{"formula": "calcium plutonium oxide (Ca₂PuO₄)", "sg": "Pbam, orthorhombic", "xc": "r2SCAN", "effective mass of holes in the b direction [m_0]": 6.7, "hole effective mass along the a axis [m_0]": 40}
{"formula": "C₁₄H₁₂O₈S", "sg": "P1̄, triclinic", "xc": "r2SCAN+rVV10", "hole effective mass m_h* at 18° to the [11̄0] axis [m_0]": 2.9, "hole effective mass m_h* at 9° to the [110] axis [m_0]": 7.5}
{"formula": "silver mercury aluminum fluoride (AgHgAlF₆)", "sg": "P3̄1c, trigonal", "xc": "r2SCAN", "m_h (∥ ab) [m_0]": 8.6, "hole effective mass along the c axis [m_0]": 7.4}
{"formula": "cadmium thallium antimonide (Cd₃Tl₂Sb₃)", "sg": "C2/m, monoclinic", "xc": "r2SCAN+rVV10", "effective mass of holes in the b direction [m_0]": 0.23, "hole effective mass m_h* at 20° to the [101] axis [m_0]": 0.33, "hole effective mass m_h* at 3° to the [101̄] axis [m_0]": 0.69}
{"formula": "Y₂GeI₂", "sg": "R3̄m, rhombohedral", "xc": "r2SCAN+rVV10", "m_h (∥ ab) [m_0]": 0.64, "hole effective mass along the c axis [m_0]": 9.1}
{"formula": "potassium calcium tungsten oxide (K₂Ca₂WO₆)", "sg": "C2/m, monoclinic", "xc": "r2SCAN", "effective mass of holes in the b direction [m_0]": 2.7, "hole band mass in a direction inclined at 2° to [100] [m_0]": 4.0, "hole mass 2° off the ab-plane normal [m_0]": 12}
{"formula": "CsCuH₂F₈", "sg": "C2/m, monoclinic", "xc": "r2SCAN", "effective mass of holes in the b direction [m_0]": 3.7, "hole effective mass along the c axis [m_0]": 13}
{"formula": "TlF4", "sg": "C2/m", "xc": "r2SCAN+rVV10", "hole effective mass m_h* at 11° to the [101] axis [m_0]": 5.9, "[101̄] hole mass [m_0]": 10, "effective mass of holes in the b direction [m_0]": 16}
{"formula": "lithium uranium tungsten oxide (Li₂U₄W₄O₂₅)", "sg": "C2/c, monoclinic", "xc": "r2SCAN", "valence-band hole effective mass at an angle of 23° to the reciprocal axis a* [m_0]": 15, "effective mass of holes in the b direction [m_0]": 33, "hole effective mass m_h* at 6° to the [101̄] axis [m_0]": 41}
{"formula": "Cs₂ThI₅Cl", "sg": "I4mm, tetragonal", "xc": "r2SCAN+rVV10", "m_h (∥ ab) [m_0]": 1.5, "hole effective mass along the c axis [m_0]": 0.85}
{"formula": "Hg₃PuS₂Cl₆", "sg": "C2/m, monoclinic", "xc": "r2SCAN+rVV10", "hole effective mass m_h* at 25° to the [101] axis [m_0]": 1.2, "effective mass of holes in the b direction [m_0]": 3.4, "hole effective mass m_h* at 21° to the [101̄] axis [m_0]": 4.0}
{"formula": "Ag₂SiS₃", "sg": "Cc, monoclinic", "xc": "r2SCAN", "hole band mass in a direction inclined at 11° to [100] [m_0]": 1.6, "hole mass 11° off the ab-plane normal [m_0]": 2.7, "effective mass of holes in the b direction [m_0]": 3.1}
{"formula": "Tl2ZnBr8", "sg": "C2/m", "xc": "r2SCAN+rVV10", "effective mass of holes in the b direction [m_0]": 0.70, "hole mass 8° off the ab-plane normal [m_0]": 5.7, "hole band mass in a direction inclined at 8° to [100] [m_0]": 8.6}
{"formula": "C₂₆H₃₄I₂N₆Ni", "sg": "P1̄, triclinic", "xc": "r2SCAN+rVV10", "hole effective mass along the a axis [m_0]": 14}
{"formula": "LaCr₂CmO₆", "sg": "Pmc2₁, orthorhombic", "xc": "r2SCAN+U", "hole effective mass along the a axis [m_0]": 5.0, "effective mass of holes in the b direction [m_0]": 5.1, "hole effective mass along the c axis [m_0]": 5.4}
{"formula": "Ba₂NBr", "sg": "R3m, rhombohedral", "xc": "r2SCAN+rVV10", "m_h (∥ ab) [m_0]": 4.0}
{"formula": "Ba₄Ru₃PoO₁₂", "sg": "C2/m, monoclinic", "xc": "r2SCAN", "effective mass of holes in the b direction [m_0]": 6.7, "hole mass 4° off the ab-plane normal [m_0]": 9.0, "hole band mass in a direction inclined at 4° to [100] [m_0]": 43}
{"formula": "C₇H₄BrN₃O₂", "sg": "P2₁/c, monoclinic", "xc": "r2SCAN+rVV10", "hole band mass in a direction inclined at 12° to [100] [m_0]": 0.79, "hole mass 12° off the ab-plane normal [m_0]": 3.3, "effective mass of holes in the b direction [m_0]": 11}
{"formula": "Ba₂Cd₂O₂TeSe", "sg": "P3m1, trigonal", "xc": "r2SCAN+rVV10", "m_h (∥ ab) [m_0]": 0.51}
{"formula": "C₁₀H₆N₂S₃", "sg": "P2₁, monoclinic", "xc": "r2SCAN+rVV10", "hole effective mass along the a axis [m_0]": 1.4}
{"formula": "PbRhPuO6", "sg": "P-31c", "xc": "r2SCAN", "m_h (∥ ab) [m_0]": 5.7, "hole effective mass along the c axis [m_0]": 5.1}
{"formula": "C12H8Ag2N8O6", "sg": "C2/c", "xc": "r2SCAN+rVV10", "valence-band hole effective mass at an angle of 6° to the reciprocal axis a* [m_0]": 6.3, "effective mass of holes in the b direction [m_0]": 6.8, "hole band mass in a direction inclined at 6° to [001] [m_0]": 12}
{"formula": "NaTlAg2Cl6", "sg": "R3", "xc": "r2SCAN+rVV10", "m_h (∥ ab) [m_0]": 3.1, "hole effective mass along the c axis [m_0]": 2.4}
{"formula": "C₃₀H₁₂F₆N₂O₂S₄", "sg": "P1̄, triclinic", "xc": "r2SCAN+rVV10", "hole band mass in a direction inclined at 18° to [100] [m_0]": 6.2, "hole effective mass m_h* at 22° to the [11̄1̄] axis [m_0]": 35, "hole effective mass m_h* at 22° to the [011̄] axis [m_0]": 45}
{"formula": "barium copper sulfide (BaCu₂S₂)", "sg": "P3̄m1, trigonal", "xc": "r2SCAN", "m_h (∥ ab) [m_0]": 0.65, "hole effective mass along the c axis [m_0]": 1.4}
{"formula": "SrO2", "sg": "I4/mmm", "xc": "r2SCAN", "m_h (∥ ab) [m_0]": 5.1, "hole effective mass along the c axis [m_0]": 1.4}
{"formula": "V₂(PO₄)₃", "sg": "P1̄, triclinic", "xc": "r2SCAN+U", "hole effective mass m_h* at 15° to the [11̄0] axis [m_0]": 16, "hole effective mass m_h* at 14° to the [011̄] axis [m_0]": 33}
{"formula": "double perovskite Pb₂MgTeO₆", "sg": "R3̄, rhombohedral", "xc": "r2SCAN", "m_h (∥ ab) [m_0]": 1.9, "hole effective mass along the c axis [m_0]": 0.96}
{"formula": "calcium bismuth zirconium oxide (CaBi₂ZrO₆)", "sg": "R3, rhombohedral", "xc": "r2SCAN", "m_h (∥ ab) [m_0]": 9.5, "hole effective mass along the c axis [m_0]": 11}
{"formula": "C₂₄H₂₂N₄O₆", "sg": "P1̄, triclinic", "xc": "r2SCAN+rVV10", "hole band mass in a direction inclined at 10° to [001] [m_0]": 11, "valence-band hole effective mass at an angle of 9° to the reciprocal axis a* [m_0]": 28}
{"formula": "Ni₂Ge₃O₈", "sg": "C2/m, monoclinic", "xc": "r2SCAN+U", "effective mass of holes in the b direction [m_0]": 1.4, "valence-band hole effective mass at an angle of 22° to the reciprocal axis a* [m_0]": 41}
{"formula": "copper magnesium zinc oxide (CuMg₁₄ZnO₁₆)", "sg": "P4/mmm, tetragonal", "xc": "r2SCAN", "m_h (∥ ab) [m_0]": 33, "hole effective mass along the c axis [m_0]": 2.1}